According to r2SCAN meta-GGA, lanthana (La2O3) in Pnma, #62 has a net magnetic moment of 0.00 μB per formula unit.